Simulation summary

| formula | space group | method | result |
|---|---|---|---|
| cubic perovskite caesium calcium fluoride | #221 | r2SCAN meta-GGA | cell volume (Z = 1) 92.00 Å³ |
| AuInTe2 | #1 | r2SCAN meta-GGA | volume of the unit cell 260.7 Å³; number of atoms in the cell 8 |
| V4WRu | Cmmm | PET-MAD-S 1.6 (machine-learned potential) | unit cell volume 165.1 Å³; number of atoms in the cell 12; volume per atom 13.76 Å³ |
| Sn2GeTe3 | #164 | DFT (PBE) | cell volume V (6 atoms) 184.1 Å³ |
| BaOsO4Br | C2/m | r2SCAN+rVV10 | volume of the unit cell 623.3 Å³; number of formula units Z 4 |
| SnO2 | P42/nmc | rigid-ion Morse (force field) | volume of the unit cell (Z = 2) 70.58 Å³ |
| Mg2Cd2Ta2O9 | #165 | r2SCAN meta-GGA | unit cell volume (30 atoms) 358.8 Å³ |
| Ag2HgO2 | I4/mmm | r2SCAN+rVV10 | unit-cell volume 155.8 Å³; number of formula units Z 2 |
| Ti2Ni3Cu3 | R32 | revTPSS | volume of the conventional unit cell (hexagonal axes, Z = 3) 289.0 Å³; volume per atom 12.04 Å³ |
| rock-salt AlSb | Fm-3m | r2SCAN meta-GGA | unit cell volume 188.3 Å³; number of formula units Z 4 |
| BaPbZrSnO6 | #99 | DFT (PBE) | conventional cell volume (Z = 1) 147.2 Å³; volume per atom 14.72 Å³ |
| Hg8SeTe7 | #25 | DFT (PBEsol) | unit-cell volume (16 atoms) 541.1 Å³; volume per atom 33.82 Å³ |
| Co7Ge | Fm-3m | DFT (PBEsol) | unit-cell volume 340.5 Å³; number of formula units Z 4 |
| Cs2TaSI5 | #107 | DFT (PBEsol) | unit cell volume (Z = 2) 715.7 Å³ |
| Na3U2NpN6 | #12 | r2SCAN meta-GGA | unit cell volume 359.5 Å³; number of atoms in the cell 24 |
| dhcp palladium | #194 | MACE-MPA-0 (machine-learned potential) | volume of the unit cell 62.27 Å³; number of atoms in the cell 4 |
| double perovskite Ba2MgMoO6 | - | HSE06 hybrid DFT | unit cell volume 526.6 Å³; number of atoms in the cell 40; volume per atom 13.16 Å³ |
| LaY2P3 | #164 | r2SCAN meta-GGA | volume of the conventional unit cell 147.3 Å³; number of atoms in the cell 6; volume per atom 24.55 Å³ |
| LaBiCu2O2Te2 | #99 | MACE-MPA-0 (machine-learned potential) | unit cell volume (8 atoms) 162.4 Å³ |
| Nb2Sn | Cmcm | r2SCAN meta-GGA | unit cell volume 229.0 Å³; number of formula units Z 4 |
| CuFeSc2O5 | #194 | r2SCAN+U | cell volume V 216.0 Å³; number of formula units Z 2 |
| Cs3RbNa4Se2Te2 | #107 | PET-MAD-S 1.6 (machine-learned potential) | unit cell volume 864.0 Å³; number of formula units Z 2 |
| Al2Co | #123 | optB86b-vdW | conventional cell volume (Z = 1) 44.25 Å³; volume per atom 14.75 Å³ |
| GaAl2AsP2 | P3m1 | PET-OMat-S+D3(BJ) (machine-learned potential) | unit-cell volume 126.3 Å³; number of formula units Z 1 |